{"compound": "rhombohedral ordered In0.25Al0.75N", "space_group": "R3m", "system": "(11-20)-oriented surface, 6.4 Å film", "method": "HSE06", "calculated band gap [eV]": 2.5}
{"compound": "tetragonal AgPt4Si3Sr2", "space_group": "P-4m2", "method": "r2SCAN", "colour CIELAB (L*)": 78, "colour CIELAB (a*)": 2, "colour CIELAB (b*)": 6, "colour CIELAB (C*)": 6}
{"compound": "tetragonal Ge2NSc4", "space_group": "I4/mmm", "method": "r2SCAN", "plasma frequency [eV]": 2.30, "rms Fermi velocity [×10⁵ m/s]": 2.27, "resistivity times mean free path [×10⁻¹⁶ Ω m²]": 23.4, "lowest plasma frequency [eV]": 2.23, "highest plasma frequency [eV]": 2.34, "resistivity times mean free path along best axis [×10⁻¹⁶ Ω m²]": 23.0}
{"compound": "orthorhombic indium orthoniobate (InNbO4)", "space_group": "Cmcm", "method": "r2SCAN", "hole mass (harmonic mean over directions) [m_e]": 1.381}
{"compound": "Ba2Ca2Ag4AsP3", "space_group": "Cm", "method": "r2SCAN", "remark": "doubtful: the gap is so narrow that the bands may be inverted", "hole mass (harmonic mean over directions) [m_e]": 0.108}
{"compound": "orthorhombic Ir5RuY6", "space_group": "Immm", "method": "r2SCAN", "elastic constant (C11) [GPa]": 206, "elastic constant (C12) [GPa]": 115, "elastic constant (C13) [GPa]": 89.5, "elastic constant (C22) [GPa]": 181, "elastic constant (C23) [GPa]": 115, "elastic constant (C33) [GPa]": 206}
{"compound": "HfFeIr2Co2AlGa", "space_group": "P-4m2", "system": "1 + 1 superlattice", "method": "HSE06", "volume [Å³ per atom]": 14}
{"compound": "tetragonal Fe2Ge2PdPt", "space_group": "P4mm", "method": "PBEsol", "density [g/cm³]": 11.33, "mean distance to the nearest neighbour [Å]": 2.430, "lattice constant a [Å]": 3.606, "lattice constant c [Å]": 6.296, "mean distance from Ge to its 9 nearest neighbours [Å]": 2.513}
{"compound": "tetragonal ordered Cd0.5Zn0.5P2", "space_group": "P4_1", "system": "(110)-oriented surface", "method": "r2SCAN", "surface energy [J/m²]": 0.8}
{"compound": "orthorhombic Ba2NiS5Zr", "space_group": "Cmc2_1", "method": "r²SCAN+rVV10", "shear modulus [GPa]": 24.6, "Young's modulus [GPa]": 63.4, "Poisson ratio": 0.29, "density [g/cm³]": 4.42, "hydrostatic bulk modulus [GPa]": 48.2, "universal anisotropy index": 1.1}
{"compound": "rhombohedral Ag2Au4CaSn", "space_group": "R-3m", "system": "119Sn nuclear gamma resonance (NGR) spectrum", "method": "r2SCAN", "isomer shift against CaSnO3 or SnO2 (Sn) [mm/s]": 2.30, "quadrupole splitting (Sn) [mm/s]": 0.31, "field gradient Vzz (Sn) [×10²¹ V/m²]": -3.76, "field gradient's asymmetry (Sn)": 0.00}
{"compound": "trigonal Cl6KNp", "space_group": "P-31c", "method": "r²SCAN+rVV10", "magnetic moment [μB per atom]": 0.0}